| formula | symmetry | system | theory | remark | result |
|---|---|---|---|---|---|
| V₂Bi₄O₁₁ | P-1 | Pb(Bi), 2i site at (0.26, 0.09, 0.35) | r2SCAN with HSE06 band edges | - | E_ZPL (electron capture, initial charge 0) 2.43 eV; Franck–Condon relaxation energy on electron trapping by the 0 charge state 0.93 eV; average phonon energy for electron capture in charge state 0 53 meV; lower bound on the Huang–Rhys factor S for electron capture in charge state 0 17.5; classical ΔEb for nonradiative electron capture at charge 0 0.60 eV; peak emission energy Eem for electron capture at charge 0 (if radiative) 1.50 eV |
| shandite-type SnInCo₃S₂ | - | V(Co) | r2SCAN with HSE06 band edges | further charges may be stable | E_ZPL (hole capture, initial charge -1) 0.40 eV; reorganisation energy λ for hole capture by a centre of charge -1 0.12 eV; mean phonon energy ħω for hole capture at q = -1 24 meV; lower bound on the Huang–Rhys factor S for hole capture in charge state -1 4.8; classical hole capture barrier from the configuration coordinate diagram (initial charge -1) 0.17 eV; vertical emission energy for radiative hole capture by the -1 state 0.28 eV |
| 3C-SiC | F-43m | Rh(Si) | r2SCAN with HSE06 band edges | further charges may be stable | E_ZPL (hole capture, initial charge 0) 1.52 eV; reorganisation energy λ for hole capture by a centre of charge 0 0.27 eV; mean phonon energy ħω for hole capture at q = 0 83 meV; lower bound on the Huang–Rhys factor S for hole capture in charge state 0 3.3; classical hole capture barrier from the configuration coordinate diagram (initial charge 0) 1.44 eV; vertical emission energy for radiative hole capture by the 0 state 1.25 eV |
| chalcopyrite ZnGeAs₂ | - | Asᵢ | r2SCAN with HSE06 band edges | - | E_ZPL (electron capture, initial charge +1) 0.53 eV; Franck–Condon relaxation energy on electron trapping by the +1 charge state 0.76 eV |
| Hf₂N₂S | Immm | Nᵢ | r2SCAN with HSE06 band edges | - | E_ZPL (electron capture, initial charge 0) 2.18 eV; Franck–Condon relaxation energy on electron trapping by the 0 charge state 0.55 eV; average phonon energy for electron capture in charge state 0 64 meV; lower bound on the Huang–Rhys factor S for electron capture in charge state 0 8.5; classical ΔEb for nonradiative electron capture at charge 0 1.22 eV; peak emission energy Eem for electron capture at charge 0 (if radiative) 1.63 eV |
| Mg4CdS5 | I-4m2 | Cd vacancy | r2SCAN with HSE06 band edges | - | E_ZPL (electron capture, initial charge -1) 1.64 eV; Franck–Condon relaxation energy on electron trapping by the -1 charge state 0.60 eV; average phonon energy for electron capture in charge state -1 32 meV; lower bound on the Huang–Rhys factor S for electron capture in charge state -1 18.7; classical ΔEb for nonradiative electron capture at charge -1 0.44 eV; peak emission energy Eem for electron capture at charge -1 (if radiative) 1.03 eV |
| Sr₄O₄Se₃ | Pm | S(O), Wyck. 1b, frac. coords. 0.67 0.5 0.33 | r2SCAN with HSE06 band edges | further charges may be stable | E_ZPL (electron capture, initial charge +1) 2.51 eV; Franck–Condon relaxation energy on electron trapping by the +1 charge state 0.87 eV; average phonon energy for electron capture in charge state +1 30 meV; lower bound on the Huang–Rhys factor S for electron capture in charge state +1 28.7; classical ΔEb for nonradiative electron capture at charge +1 0.77 eV; peak emission energy Eem for electron capture at charge +1 (if radiative) 1.64 eV |
| V₃LaO₉ | P2₁/m | native vanadium interstitial | r2SCAN with HSE06 band edges | further charges may be stable | E_ZPL (hole capture, initial charge +2) 2.15 eV; reorganisation energy λ for hole capture by a centre of charge +2 0.68 eV; mean phonon energy ħω for hole capture at q = +2 78 meV; classical hole capture barrier from the configuration coordinate diagram (initial charge +2) 0.79 eV; vertical emission energy for radiative hole capture by the +2 state 1.47 eV; emission FWHM at room temperature for hole capture in charge state +2 0.57 eV |
| 1:2 ordered perovskite Nb₂MgBa₃O₉ | - | N(O), site multiplicity 3, Wyckoff letter e, coordinates 0.5 0 0 | r2SCAN with HSE06 band edges | - | E_ZPL (electron capture, initial charge 0) 2.50 eV; average phonon energy for electron capture in charge state 0 57 meV |
| PbZrO3 | Pbam | Nb on Zr's site | HSE06 hybrid DFT | - | E_ZPL (hole capture, initial charge 0) 3.26 eV; reorganisation energy λ for hole capture by a centre of charge 0 0.97 eV; mean phonon energy ħω for hole capture at q = 0 79 meV; lower bound on the Huang–Rhys factor S for hole capture in charge state 0 12.2; classical hole capture barrier from the configuration coordinate diagram (initial charge 0) 1.37 eV; vertical emission energy for radiative hole capture by the 0 state 2.30 eV |
| chalcopyrite MgSiAs2 | I-42d | Ni on Mg's site | r2SCAN with HSE06 band edges | - | E_ZPL (hole capture, initial charge -1) 1.06 eV; reorganisation energy λ for hole capture by a centre of charge -1 0.18 eV; mean phonon energy ħω for hole capture at q = -1 26 meV; lower bound on the Huang–Rhys factor S for hole capture in charge state -1 7.0; classical hole capture barrier from the configuration coordinate diagram (initial charge -1) 1.09 eV; vertical emission energy for radiative hole capture by the -1 state 0.88 eV |
| Zn₃SeS₂ | Cc | S(Zn), at (0.02, 0.41, 0.01), Wyckoff 4a | r2SCAN with HSE06 band edges | - | E_ZPL (hole capture, initial charge -1) 1.75 eV; reorganisation energy λ for hole capture by a centre of charge -1 0.93 eV; mean phonon energy ħω for hole capture at q = -1 12 meV; lower bound on the Huang–Rhys factor S for hole capture in charge state -1 79.7; classical hole capture barrier from the configuration coordinate diagram (initial charge -1) 0.18 eV; vertical emission energy for radiative hole capture by the -1 state 0.82 eV |
| BiSrO₂Br | Cmcm | La(Sr) | r2SCAN with HSE06 band edges | further charges may be stable | E_ZPL (hole capture, initial charge 0) 3.55 eV; reorganisation energy λ for hole capture by a centre of charge 0 1.27 eV; mean phonon energy ħω for hole capture at q = 0 39 meV; lower bound on the Huang–Rhys factor S for hole capture in charge state 0 32.8; classical hole capture barrier from the configuration coordinate diagram (initial charge 0) 1.02 eV; vertical emission energy for radiative hole capture by the 0 state 2.27 eV |
| AlInCu₂Se₄ | I-4 | Sn(In) | r2SCAN with HSE06 band edges | - | E_ZPL (hole capture, initial charge 0) 1.08 eV; reorganisation energy λ for hole capture by a centre of charge 0 0.27 eV; mean phonon energy ħω for hole capture at q = 0 21 meV; lower bound on the Huang–Rhys factor S for hole capture in charge state 0 13.0; classical hole capture barrier from the configuration coordinate diagram (initial charge 0) 0.59 eV; vertical emission energy for radiative hole capture by the 0 state 0.80 eV |
| wurtzite AlN | P63mc | Ni on Al's site | HSE06 hybrid DFT | - | E_ZPL (electron capture, initial charge 0) 3.42 eV; Franck–Condon relaxation energy on electron trapping by the 0 charge state 0.69 eV; average phonon energy for electron capture in charge state 0 90 meV; lower bound on the Huang–Rhys factor S for electron capture in charge state 0 7.7; classical ΔEb for nonradiative electron capture at charge 0 2.67 eV; peak emission energy Eem for electron capture at charge 0 (if radiative) 2.72 eV |
| Ag₂CaO₄ | I4₁/a | Agᵢ | r2SCAN with HSE06 band edges | further charges may be stable | E_ZPL (hole capture, initial charge +1) 1.30 eV; reorganisation energy λ for hole capture by a centre of charge +1 0.27 eV; mean phonon energy ħω for hole capture at q = +1 43 meV; lower bound on the Huang–Rhys factor S for hole capture in charge state +1 6.3; classical hole capture barrier from the configuration coordinate diagram (initial charge +1) 0.98 eV; vertical emission energy for radiative hole capture by the +1 state 1.03 eV |
| perovskite RhLaO₃ | - | C(O), multiplicity 4, Wyckoff letter c, fractional position 0.48, 0.25, 0.6 | r2SCAN with HSE06 band edges | further charges may be stable | E_ZPL (hole capture, initial charge 0) 1.24 eV; reorganisation energy λ for hole capture by a centre of charge 0 0.32 eV; mean phonon energy ħω for hole capture at q = 0 58 meV; lower bound on the Huang–Rhys factor S for hole capture in charge state 0 5.6; classical hole capture barrier from the configuration coordinate diagram (initial charge 0) 0.65 eV; vertical emission energy for radiative hole capture by the 0 state 0.92 eV |
| W₂LaRbO₈ | C2/m | La(W), 4h position, fractional coordinates 0, 0.34, 0.5 | r2SCAN with HSE06 band edges | - | E_ZPL (electron capture, initial charge -2) 2.58 eV; Franck–Condon relaxation energy on electron trapping by the -2 charge state 0.87 eV; average phonon energy for electron capture in charge state -2 58 meV; lower bound on the Huang–Rhys factor S for electron capture in charge state -2 15.1; classical ΔEb for nonradiative electron capture at charge -2 0.84 eV; peak emission energy Eem for electron capture at charge -2 (if radiative) 1.71 eV |
| GaN | - | Li(Ga) | HSE06 hybrid DFT | - | E_ZPL (electron capture, initial charge -1) 2.06 eV; Franck–Condon relaxation energy on electron trapping by the -1 charge state 0.65 eV; average phonon energy for electron capture in charge state -1 56 meV; lower bound on the Huang–Rhys factor S for electron capture in charge state -1 11.5; classical ΔEb for nonradiative electron capture at charge -1 0.77 eV; peak emission energy Eem for electron capture at charge -1 (if radiative) 1.41 eV |
| Ga₂ZnGeN₄ | I-42m | V(Ge) | r2SCAN with HSE06 band edges | further charges may be stable | E_ZPL (hole capture, initial charge 0) 1.70 eV; reorganisation energy λ for hole capture by a centre of charge 0 0.58 eV; mean phonon energy ħω for hole capture at q = 0 61 meV; lower bound on the Huang–Rhys factor S for hole capture in charge state 0 9.6; classical hole capture barrier from the configuration coordinate diagram (initial charge 0) 0.53 eV; vertical emission energy for radiative hole capture by the 0 state 1.11 eV |
| NbLi₇O₆ | R3 | Mg(Li), at (0, 0, 0), Wyckoff 3a | r2SCAN with HSE06 band edges | further charges may be stable; The perfect crystal gains by a distortion that a defect or a carrier set off in another calculation, so it is probably unstable at 0 K, and these numbers are for the undistorted form | E_ZPL (hole capture, initial charge 0) 4.04 eV; reorganisation energy λ for hole capture by a centre of charge 0 1.05 eV; mean phonon energy ħω for hole capture at q = 0 84 meV; lower bound on the Huang–Rhys factor S for hole capture in charge state 0 12.4; classical hole capture barrier from the configuration coordinate diagram (initial charge 0) 2.13 eV; vertical emission energy for radiative hole capture by the 0 state 2.99 eV |
| UO₃ | Pm-3m | Liᵢ | r2SCAN with HSE06 band edges | The perfect crystal gains by a distortion that a defect or a carrier set off in another calculation, so it is probably unstable at 0 K, and these numbers are for the undistorted form | E_ZPL (hole capture, initial charge 0) 2.45 eV; reorganisation energy λ for hole capture by a centre of charge 0 0.43 eV; mean phonon energy ħω for hole capture at q = 0 96 meV; lower bound on the Huang–Rhys factor S for hole capture in charge state 0 4.5; classical hole capture barrier from the configuration coordinate diagram (initial charge 0) 2.40 eV; vertical emission energy for radiative hole capture by the 0 state 2.03 eV |
| In₂Ba₃O₆ | I4/mmm | K(Ba), site multiplicity 4, Wyckoff letter e, coordinates 0 0 0.18 | r2SCAN with HSE06 band edges | further charges may be stable | E_ZPL (electron capture, initial charge 0) 1.69 eV; Franck–Condon relaxation energy on electron trapping by the 0 charge state 0.74 eV; average phonon energy for electron capture in charge state 0 42 meV; lower bound on the Huang–Rhys factor S for electron capture in charge state 0 17.6; classical ΔEb for nonradiative electron capture at charge 0 0.30 eV; peak emission energy Eem for electron capture at charge 0 (if radiative) 0.95 eV |
| α-V₂O₅ | - | Cl(O), site multiplicity 4, Wyckoff letter e, coordinates 0.25 0.1 0.49 | r2SCAN+rVV10 with HSE06 band edges | further charges may be stable | E_ZPL (hole capture, initial charge 0) 2.72 eV; reorganisation energy λ for hole capture by a centre of charge 0 0.50 eV; mean phonon energy ħω for hole capture at q = 0 89 meV; lower bound on the Huang–Rhys factor S for hole capture in charge state 0 5.6; classical hole capture barrier from the configuration coordinate diagram (initial charge 0) 2.50 eV; vertical emission energy for radiative hole capture by the 0 state 2.22 eV |